Simulation summary

| Crystal | Space group | Functional | Result |
|---|---|---|---|
| Pt3In2Bi | Cmcm | r2SCAN | quadrupole coupling size (Bi) 35.5 MHz; highest NQR line (Bi) 5.41 MHz |
| HfPdPt | I4mm | r2SCAN | quadrupole coupling size (Pd) 147 MHz; highest NQR line (Pd) 44.2 MHz |
| KCu2IBrCl | P21/m | r2SCAN+rVV10 | quadrupole coupling size (Cu) 12.0 MHz; highest NQR line (Cu) 6.20 MHz; field gradient Vzz (I) 32.7 ×10²¹ V/m²; field gradient's asymmetry (I) 0.24; quadrupole coupling size (I) 544 MHz; highest NQR line (I) 161 MHz |
| Na4(AsO4)(OH) | Pnma | r2SCAN | quadrupole coupling size (As) 18.4 MHz; highest NQR line (As) 9.34 MHz |
| SrThS3 | Pnma | r2SCAN+rVV10 | quadrupole coupling size (Th) 805 MHz; highest NQR line (Th) 238 MHz |
| La2NiBi4 | P-4m2 | r2SCAN+rVV10 | quadrupole coupling size (Ni) 2.86 MHz; highest NQR line (Ni) 1.43 MHz |
| CsCuZn2Cl6 | C2/c | r2SCAN+rVV10 | quadrupole coupling size (Cu) 39.5 MHz; highest NQR line (Cu) 20.4 MHz; field gradient Vzz (Zn) 4.22 ×10²¹ V/m²; field gradient's asymmetry (Zn) 0.95; quadrupole coupling size (Zn) 12.4 MHz; highest NQR line (Zn) 3.32 MHz |
| Ti4PdZn | P4/mmm | r2SCAN | quadrupole coupling size (Zn) 4.70 MHz; highest NQR line (Zn) 1.41 MHz |
| TaAlSi | Fdd2 | r2SCAN | quadrupole coupling size (Al) 8.89 MHz; highest NQR line (Al) 2.67 MHz; field gradient Vzz (Si) -3.43 ×10²¹ V/m²; field gradient's asymmetry (Si) 0.14 |
| Ca2MgZn3Si4 | P-4m2 | r2SCAN | quadrupole coupling size (Mg) 4.30 MHz; highest NQR line (Mg) 1.29 MHz |
| La2MgFe2 | Cmmm | r2SCAN | quadrupole coupling size (Mg) 7.65 MHz; highest NQR line (Mg) 2.29 MHz; field gradient Vzz (Fe) 7.84 ×10²¹ V/m²; field gradient's asymmetry (Fe) 0.47 |
| Tl3La2MnS6 | C2/m | r2SCAN+rVV10 | quadrupole coupling size (Mn) 12.3 MHz; highest NQR line (Mn) 3.61 MHz |
| ZnInGaSe2S2 | C2 | r2SCAN | quadrupole coupling size (In) 39.8 MHz; highest NQR line (In) 6.62 MHz; field gradient Vzz (Ga) 0.55 ×10²¹ V/m²; field gradient's asymmetry (Ga) 0.75; quadrupole coupling size (Ga) 2.28 MHz; highest NQR line (Ga) 1.24 MHz |
| Li4(BH4)(NH2)3 | I213 | r2SCAN | quadrupole coupling size (N) 3.68 MHz; highest NQR line (N) 3.51 MHz |
| TiNiRuRh | Pmmm | r2SCAN | quadrupole coupling size (Ni) 1.08 MHz; highest NQR line (Ni) 0.555 MHz; field gradient Vzz (Ru) -3.76 ×10²¹ V/m²; field gradient's asymmetry (Ru) 0.58; quadrupole coupling size (Ru) 41.8 MHz; highest NQR line (Ru) 11.9 MHz |
| ScAlWO6 | P-31c | r2SCAN | quadrupole coupling size (O) 1.28 MHz; highest NQR line (O) 0.364 MHz |